Calculated properties

KPbRhO4 (Imma) by r2SCAN meta-GGA -> electron effective mass along the b axis 0.45 m0, electron effective mass along [001] 0.75 m0, a-axis electron effective mass 0.91 m0
Cd7HgS8 (P3m1) by DFT (PBEsol) -> average volume per atom 25 Å^3/atom
BeAs2 (C2/c), p-type transport by HSE06+SOC -> Seebeck coefficient S at T = 900 K and doping concentration 1e+18 cm⁻³ 521 μV/K, Seebeck coefficient S at T = 900 K and doping concentration 1e+19 cm⁻³ 396 μV/K, Seebeck coefficient S at T = 900 K and doping concentration 1e+20 cm⁻³ 224 μV/K, Seebeck coefficient S at T = 900 K and doping concentration 1e+21 cm⁻³ 93 μV/K
silicon dioxide (SiO2) (Ia-3), Na_i by r²SCAN, against HSE06's band edges -> EC − ED 1.55 eV, deepest defect level measured from the nearest band edge 1.55 eV
Mn2FeGeN (P4/mmm) by r2SCAN meta-GGA -> Mn 3d orbital occupancy per atom 5.6, band center ε_3d − EF of occupied Mn states -3.10 eV, Fe 3d orbital occupancy per atom 6.6, band center ε_3d − EF of occupied Fe states -2.93 eV, Ge 4s orbital occupancy per atom 1.6, band center ε_4s − EF of occupied Ge states -9.37 eV
Sr3CuAg2As3 (R32) by PET-OMat-S (machine-learned potential) -> arithmetic mean of the Voigt and Reuss shear moduli 27.79 GPa, VRH Young's modulus 70.12 GPa, maximum zone-centre vibrational frequency of the computational cell 208.4 cm⁻¹, alloy formation enthalpy from the P-6m2 parent compounds SrCuAs and SrAgAs -1.402 meV per atom, Poisson's ratio (Hill) 0.262, vL (polycrystal) 3.896 km s⁻¹
Co2FeGeO6 (R3) by r²SCAN+U and HSE06 (remark: signs depend on the cell's orientation) -> e11 component of the piezoelectric stress tensor 0.02 C m⁻², e14 component of the piezoelectric stress tensor -0.03 C m⁻², e15 component of the piezoelectric stress tensor 0.63 C m⁻², e22 component of the piezoelectric stress tensor 0.42 C m⁻², e31 component of the piezoelectric stress tensor 0.09 C m⁻², e33 component of the piezoelectric stress tensor 0.26 C m⁻²
Li4Pu3ZrSe8 (R-3m) by r2SCAN meta-GGA -> enthalpy of formation -1.7 eV atom⁻¹
SrTi(BO3)2 (R-3) by r2SCAN meta-GGA -> ab-plane effective electron mass 2.7 m0, electron effective mass along [001] 38 m0
LuScNb2Si2 (P4mm) by r²SCAN+SOC -> electronic DOS in a window of about ±0.4 eV centered on the Fermi energy 0.724 states/eV per atom
chromium disilicide (CrSi2) (I4/mmm) by DFT (PBEsol) -> ρ 5.16 g/cm^3, signed distance to the hull of all other phases (positive above) -158 meV per atom, Fermi-level density of states 0.10 per eV per atom; vs expt.: CrSi2 (C40, P6222): density 4.988 g/cm³ (X-ray)
AuCd-type MoIr by r2SCAN meta-GGA -> ⟨V_Bader⟩(Mo) 12.6 Å^3, ⟨V_Bader⟩(Ir) 16.9 Å^3
CaMn(PO4)2 (P-3) by r²SCAN+U -> single-crystal elastic constant C15 4.9 GPa
Ca8Fe3N8 (C2/m) by r2SCAN meta-GGA -> enthalpy of formation -0.9 eV atom⁻¹
SnPO3F (P21/c), Sb on Sn's site by r²SCAN+rVV10 with HSE06 band edges (remark: further charges may be stable) -> number of singly occupied orbitals in the +1 charge state 0.00, number of singly occupied orbitals in the 0 charge state 1, number of singly occupied orbitals in the -1 charge state 0.00
BaOs(PO4)2 (C2/m), 189Os nuclear gamma resonance (NGR) spectrum by r2SCAN meta-GGA -> osmium isomer shift δIS (rel. to Ir-189 source) 1.33 mm/s
cerium oxytelluride (Ce2O2Te) (P-3m1) by LDA (VWN) -> electronic DOS in a window of about ±0.2 eV centered on the Fermi energy 2.733 states/eV per atom, degree of spin polarisation around EF 81.20 %, maximum site-projected spin moment 0.799 Bohr magnetons
α-Ga2O3 (R-3c) by r2SCAN meta-GGA -> formation energy relative to the convex hull 18 meV per atom, cohesive energy Ec 4.91 eV atom⁻¹, ρ 6.46 g/cm^3; vs expt.: density 6.48 g/cm³ (α, 293 K); Ga2O3 (β, monoclinic, C2/m): cohesive energy 4.9031 eV per atom (0 K)
orthorhombic Ag2SO4 (Fddd) by r²SCAN+SOC -> S (undoped, τ ∝ 1/DOS, 900 K) -930 μV/K
Sr6UO8 (Fm-3m) by r²SCAN+U -> Nv at 300 K 2.6e+20 cm⁻³, ΔE to next VB (same spin) 0.39 eV
Co3Se4O10Cl2 (C2/m) by r²SCAN+U -> average volume per atom 15 Å^3/atom
CsMnAmSe3 (Cmcm) by r²SCAN+rVV10 shifted to the HSE06 gap -> theoretical absorption onset relative to the band gap 0.04 eV, absorption threshold for vertical transitions at α = 10 μm⁻¹ 1.53 eV, ideal solar cell efficiency η (thickness L = 0.5 μm, direct absorption) 30.8 %
PdPt3S4 (C2/m) by HSE06 hybrid DFT -> electronic DOS in a window of about ±0.2 eV centered on the Fermi energy 0.405 states/eV per atom
non-crystalline Hf0.44La0.3Zr0.26O0.74N0.74 by r²SCAN with HSE06's shift (remark: a learned potential made the glass) -> theoretical optical band gap (Tauc) 3.12 eV, optical constant n at 633 nm 2.475